Tl2CdSnSe4 (space group I-42m, #121) | r²SCAN, corrected for spin-orbit coupling | E_f -0.53 eV atom⁻¹
AgInCr4S8 thiospinel | r²SCAN | silver electric field gradient (V_zz) 0.00 ×10²¹ V/m² | indium electric field gradient (V_zz) 0.00 ×10²¹ V/m² | chromium electric field gradient (V_zz) -1.23 ×10²¹ V/m² | EFG asymmetry parameter η at the Cr site 0.00 | absolute value of the nuclear quadrupole coupling constant of chromium 4.45 MHz | frequency of the uppermost Cr NQR line 2.23 MHz
ScZn4Al (space group C2/m) | r²SCAN | scandium electric field gradient (V_zz) -1.01 ×10²¹ V/m² | EFG asymmetry parameter η at the Sc site 0.55 | absolute value of the nuclear quadrupole coupling constant of scandium 5.37 MHz | frequency of the uppermost Sc NQR line 1.11 MHz | zinc electric field gradient (V_zz) 5.86 ×10²¹ V/m² | EFG asymmetry parameter η at the Zn site 0.19
Fm-3m niobium nitride (100) on Fm-3m rubidium oxide (110), fit 4 | r²SCAN+rVV10 (remark: this method failed a lab check: work of separation) | interface separation energy 1.04 J/m^2
NiSiAsP2 (space group Cm, #8) | r²SCAN | mean Bader atomic volume of nickel 11.7 Å^3 | mean Bader atomic volume of silicon 11.9 Å^3 | mean Bader atomic volume of arsenic 20.0 Å^3 | mean Bader atomic volume of phosphorus 18.9 Å^3
Co2Cu2NiAg (space group Cm, #8), SL with (m, n) = (2, 2) | EAM (force field) | V/N 12.6 Å³ per atom
CaCoP2O7 (space group P-1, #2), T = 300 K | r²SCAN+U | percentage ratio of third-order to harmonic forces under classical thermal sampling 13 | four-phonon scattering as a percentage of all scattering of heat-carrying phonons 15 | coherence contribution to lattice thermal conductivity in percent 29
Ta3VCr7Al (space group P3m1, #156) | r²SCAN | density 10.04 g/cc | signed distance to the hull of all other phases (positive above) 155 meV atom⁻¹ | cohesion energy 4.66 eV atom⁻¹ | density of states at the Fermi level 0.66 per eV per atom
AuAsS (space group Pca21, #29) | r²SCAN+rVV10 | c-axis electron effective mass 0.25 m_0 | electron effective mass m_e* along the b direction 0.56 m_0 | electron effective mass m_e* along the a direction 0.64 m_0
borohydride sodalite (Na4Al3Si3O12(BH4)) | r²SCAN | shear modulus G 31.2 GPa | Young's modulus E 79.0 GPa | lateral contraction ratio ν 0.27 | density 2.22 g/cc | K 56.1 GPa | universal anisotropy factor A_U 0.21
RbNaN4 (space group I41/amd) | r²SCAN | R at λ = 450 nm 1 % | R at λ = 550 nm 54 % | R at λ = 633 nm 62 % | R at λ = 650 nm 66 %
Y2Ga3Sn (space group Pmm2, #25) | r²SCAN | plasma frequency ω_p 4.23 eV | Fermi velocity v_F (rms) 7.00 ×10⁵ m/s | ρ_0 × λ 19.8 ×10⁻¹⁶ Ω m² | ħω_p,min 3.67 eV | largest principal plasma frequency 4.50 eV | ρ × λ (best axis) 17.7 ×10⁻¹⁶ Ω m²
usovite (Ba2CaMgAl2F14), positive charge carriers (holes) | r²SCAN + SOC (remark: The holes are so heavy that they may hop rather than move in bands, which the calculation assumes) | thermoelectric power (TEP) at 600 K with doping of 1e+18 per cubic centimetre 814 μV/K | thermoelectric power (TEP) at 600 K with doping of 1e+19 per cubic centimetre 615 μV/K | thermoelectric power (TEP) at 600 K with doping of 1e+20 per cubic centimetre 417 μV/K | thermoelectric power (TEP) at 600 K with doping of 1e+21 per cubic centimetre 217 μV/K
NaCaIrH6 (space group F-43m, #216) | r²SCAN | maximum thickness-shear electromechanical coupling coefficient k² 0.2 % | maximum effective transverse piezoelectric coefficient e_31,f 0.07 C/m² | energy harvesting figure of merit in the optimum orientation 0.06 GPa
low-temperature monoclinic barium bismuthate (space group P21/c, #14) | r²SCAN + SOC (remark: The undoped crystal's own electrons and holes change the coefficient by 10 μV/K or more up to 10¹⁸ per cm³ at 300 K, up to 10²⁰ at 600 K and up to 10²⁰ at 900 K, and the second set's often at heavier doping and lower temperature too. Those values, of which some even have their sign reversed, hang on the gap, and on giving electrons and holes the same relaxation time. r2SCAN usually makes a gap too narrow. HSE06 gives these bands a gap of 0.60 eV) | electrical conductivity divided by relaxation time (undoped, third-best conducting axis, 300 K) 0.031 ×10¹⁸ per Ω m s | electrical conductivity divided by relaxation time (undoped, third-best conducting axis, 600 K) 0.88 ×10¹⁸ per Ω m s | electrical conductivity divided by relaxation time (undoped, third-best conducting axis, 900 K) 3.4 ×10¹⁸ per Ω m s
C14H13N3 (space group P-1, #2) | r²SCAN+rVV10 | electron effective mass m* 7.00 m_0